Rh deposited on InP(001) | r2SCAN meta-GGA | interfacial energy: -0.930 J m⁻²
monoclinic Sr3PtIn (C2/m) | r2SCAN meta-GGA | calculated SOC-corrected band gap: 0.00 eV
beta-Si3N4, interstitial phosphorus | HSE06 hybrid DFT (remark: further charges may be stable) | E(+3/+2) - E_VBM: 0.38 eV | E_CBM - E(+3/+2): 5.39 eV | E(+2/+1) - E_VBM: 1.42 eV | E_CBM - E(+2/+1): 4.35 eV | E(+1/0) - E_VBM: 2.15 eV | E_CBM - E(+1/0): 3.62 eV
CaS(100) on Si(110), lattice match 2 | r2SCAN+rVV10 with HSE06 band edges | valence band offset Ev(film) − Ev(substrate): -2.19 eV | conduction band offset Ec(film) − Ec(substrate): 0.0876 eV
tetragonal LaAgTiO4 (P4/nmm), mobile electrons | HSE06 + SOC | S (300 K, doping 1e+18 cm⁻³): -469 uV/K | S (300 K, doping 1e+19 cm⁻³): -275 uV/K | S (300 K, doping 1e+20 cm⁻³): -105 uV/K
trigonal YbZn2P2 (P-3m1) | r2SCAN meta-GGA | first moment of the normalized ytterbium partial phonon density of states: 88 1/cm | first moment of the normalized zinc partial phonon density of states: 136 1/cm | first moment of the normalized phosphorus partial phonon density of states: 270 1/cm
rhombohedral SbI3 (R-3), Sb vacancy, in equilibrium with the phases into which the crystal would decompose | r2SCAN+rVV10 with HSE06 band edges (remark: further charges may be stable) | defect formation energy at mid-gap: 0.75 eV
hexagonal MgAg6Ga4 (P-6m2) | r2SCAN meta-GGA | ρλ figure of merit along the worst transport axis: 12.6 ×10⁻¹⁶ Ω m²
InOCl on In2Se3-oct | HSE06 with r2SCAN's spin-orbit shift | calculated Eg(bottom layer): 1.50 eV | calculated Eg(top layer): 4.25 eV
rhombohedral In3Te4 (R-3m) | r2SCAN+rVV10 | lightness (L*): 71 | a* value: 0.00 | CIELAB b*: -7 | chroma C*: 7
rhombohedral Na2TlLaCl6 (R3) | r2SCAN+rVV10 | average Na Bader charge: 0.88 e | average Tl Bader charge: 0.77 e | average La Bader charge: 2.12 e | average Cl Bader charge: -0.78 e
tetragonal B2AsP (P-4m2), phosphorus-on-boron antisite | r2SCAN with HSE06 band edges | emission FWHM at 300 K for hole capture in charge state +1: 0.27 eV
monoclinic RbMnF4 (P2_1/c) | r2SCAN+U | vib. free energy (50 K): 46 meV per atom | vib. free energy (100 K): 42 meV per atom | vib. free energy (200 K): 26 meV per atom | vib. free energy (298 K): 1 meV per atom | vib. free energy (600 K): -117 meV per atom | vib. free energy (1000 K): -331 meV per atom
a-Pd2CuNiP | r2SCAN meta-GGA (remark: a learned potential made the glass; this method failed its lab check) | total thermal conductivity (T = 600 K): 10.6 W/(m K)
rhombohedral CaZrO3 (R-3c) | r2SCAN meta-GGA | ΔE_hull: 35 meV per atom | cohesion energy: 6.82 eV per atom | density ρ: 4.53 g/cm³; vs experimental value: CaZrO3 (perovskite type, Pnma): density 4.621 g/cm³ (X-ray cell volume)
orthorhombic CaTaNbO6 (Pna2_1) | r2SCAN with the gap of HSE06, with independent particles | film extinction coefficient at 365 nm: 0.00 | film refractive index at 365 nm: 2.31
tetragonal Bi2ScInO (P4/mmm) | r2SCAN+rVV10 | volume per atom: 23.2 Å³ per atom
half-Heusler ScNiBi, scandium monovacancy | HSE06 hybrid DFT | E(0/-1) - E_VBM: 0.01 eV | E_CBM - E(0/-1): 0.25 eV | E(-1/-2) - E_VBM: 0.06 eV | E_CBM - E(-1/-2): 0.21 eV | E(-2/-3) - E_VBM: 0.13 eV | E_CBM - E(-2/-3): 0.13 eV
Ti4C2BiS (P-6m2) | r2SCAN meta-GGA | bulk modulus B0: 146 GPa
orthorhombic K2NaInSb2 (Cmce) | r2SCAN+rVV10 | bulk modulus B: 22.8 GPa
ReFeP (Pnma), (100) surface, ending in P over Fe | r2SCAN meta-GGA | work function Φ: 4.85 eV
hexagonal Hf3Ti2Al3 (P6_3/mcm) | r2SCAN meta-GGA | volume per atom: 18.7 Å³ per atom
tetragonal Pd2Si (P4/nmm) | r2SCAN meta-GGA | mean Pd Bader volume: 16.3 Å^3 | mean Si Bader volume: 11.1 Å^3
orthorhombic Sr4Pt3Ge (Pmm2) | r2SCAN meta-GGA | absorptive part of the interband relative permittivity at 3 eV: 8.0 | absorptive part of the interband relative permittivity at 5 eV: 5.4